First-principles data

Q: What does r2SCAN shifted to the HSE06 gap give for As2 Hg4 O7 (#62)?
A: The calculated onset above band gap is 0.27 eV, the onset of direct absorption at 10 per μm is 3.65 eV, the direct absorption at 589 nm is 0.00 per μm and the efficiency of an ideal solar cell 0.5 μm thick by direct absorption is 11.0 %.

Q: What does r2SCAN+rVV10 with HSE06 band edges give for a titanium dopant on a vanadium site in vanadia (V2O5) (#63) (chemical potentials set by the host's decomposition products)?
A: The formation energy with Fermi level at valence band top (charge +3) is -2.38 eV, the formation energy with Fermi level at valence band top (charge +2) is -1.90 eV, the formation energy with Fermi level at valence band top (charge +1) is -0.23 eV, the formation energy with Fermi level at valence band top (charge 0) is 2.30 eV and the formation energy with Fermi level at valence band top (charge -1) is 4.09 eV.

Task: estimate the r2SCAN + SOC result for F4 Hg1 Tl2 (#65).
Answer: valence spin splitting 0.00 meV, valence spin splitting coefficient α 0.00 eV Å, conduction spin splitting 0.00 meV and conduction spin splitting coefficient α 0.00 eV Å

Task: estimate the r2SCAN with HSE06 band edges result for a potassium dopant on a barium site in Ba1 O8 P2 Si1 (#12) (remark: further charges may be stable).
Answer: unpaired electrons (charge 0) 1 and unpaired electrons (charge -1) 0.00